Simulation summary

1. monoclinic BaCuO2 (barium cuprate) (space group C2): r2SCAN+U+rVV10 energy lowering from the trial's own spin structure to the most stable one found, whether collinear or non-collinear 0.0 meV per magnetic atom, stabilisation energy of non-collinear magnetic order at fixed crystal structure 0.0 meV per magnetic atom, noncollinear stabilization energy relative to the most stable collinear configuration 0.0 meV per magnetic atom, noncoplanar energy gain ΔE vs. the lowest collinear or coplanar spin arrangement 0.0 meV per magnetic atom, stabilization energy of the lowest collinear or noncollinear state relative to the ferromagnet 68 meV per magnetic atom, net magnetization after relaxing the spin orientations 0.00 T